First-principles data

C30H8F10N4 (P-1) was studied in r2SCAN+rVV10, where its mean Bader charge (C) equals 0.37 e, its mean Bader charge (H) equals 0.11 e, its mean Bader charge (N) equals -1.29 e and its mean Bader charge (F) equals -0.67 e.

The (0001) surface of Pd8Zr27N24 (R32) was studied in the study of adsorption in HSE06+D4 (starting from r2SCAN's structures), where its adsorption energy of H by HSE06+D4 equals -0.40 eV, its adsorption energy of OH by HSE06+D4 equals 1.03 eV and its adsorption energy of H less that of OH by HSE06+D4 equals -1.43 eV.

PtRh3Mn (P21/m) was studied in r2SCAN, where its formation energy equals -0.23 eV per atom.

Ti (R-3m) was studied in r2SCAN, where its shear modulus equals 49.5 GPa, its Young's modulus equals 130 GPa, its Poisson ratio equals 0.31, its density equals 4.58 g/cm³, its hydrostatic bulk modulus equals 116 GPa and its universal anisotropy index equals 0.24. As measured, Ti (P63/mmc) has a Poisson's ratio of 0.321 (isotropic) and a density of 4.5 g/cm³ (wire). As measured, Ti (hcp, P63/mmc) has a Young's modulus of 116 GPa (293 K) and a bulk modulus of 107 GPa (polycrystal). As measured, Ti (α (hcp), P63/mmc) has a shear modulus of 45.6 GPa (293 K).

Within r2SCAN, the (001) surface of BaPdPtSn2 (P4/nmm) (ending in Sn over 2 Pd and, on the other side, ending in Ba over Pt) is found to have a mean surface energy of 0.91 J/m² and a mean tensile surface stress averaged over directions of 1.0 N/m.

BiSr2Sb2 (Immm) was studied in r2SCAN, where its lowest optical phonon at the zone centre (negative if imaginary) equals 58.24 cm⁻¹.

the HfSi(110)/Gd2O3(110) interface was studied in r2SCAN+rVV10 (remark: this method failed a lab check: work of separation), where its work of separation equals 1.79 J/m².

Pt3LaGe (I4mm) was studied in r2SCAN, where its electrons per atom (filled shells, Ge 4s) equals 1.4, its band centre from the Fermi level (filled shells, Ge 4s) equals -9.81 eV, its electrons per atom (filled shells, Ge 4p) equals 2.7 and its band centre from the Fermi level (filled shells, Ge 4p) equals -4.41 eV.

AlCdSbTe (Pmn21) was studied in r2SCAN+rVV10, where its volume equals 31.6 Å³ per atom.

Within r2SCAN, PdTiP (Pnma) (remark: metallic, and in good metals electrons carry most of the heat) is found to have a bulk over shear modulus of 2.52, a longitudinal sound speed of 6.05 km/s, a transverse sound speed of 3.08 km/s, a mean sound speed of 3.45 km/s, a Debye temperature of 423 K and a minimum lattice thermal conductivity of 1.1 W/(m K).

Co3Hf2Si4 (Cmce) was studied in r2SCAN, where its mean interband ε2 from 800 to 2500 nm equals 32.

Within HSE06, CuAu-ordered InAgSe2 is found to have an electron effective mass of 0.09 electron masses.

Within r2SCAN+rVV10, BiInCsH (P3m1) is found to have an electron effective mass of 0.04 electron masses.

TiSrO3 (R-3) was studied in r2SCAN shifted to the HSE06 gap, where its refractive index at long wavelengths equals 2.02, its electronic permittivity equals 4.08, its refractive index at 589 nm equals 2.07, its birefringence at long wavelengths equals 0.081, its birefringence at 589 nm equals 0.090 and its Abbe number equals 31. Measurements on TiSrO3 (Pm-3m) find a refractive index of 2.409 (single crystal, at 589 nm) and an electronic permittivity of 6.1 (refractive index squared). Measurements on TiSrO3 (phase not stated) find a size of the birefringence of 0.0024 (single crystal, fully 18O-substituted, approximate low-temperature maximum, under 1.40 kV/cm along [110], rotating analyzer).

Within r2SCAN, ZnVLa2N (P4/mmm) is found to have a wavelength (dip in reflectance) of 740 nm and a reflectance (dip in reflectance) of 50 %.

Within HSE06 with spin–orbit coupling, Cu2GeSe3 (Cc) is found to have an electron effective mass of 0.10 electron masses.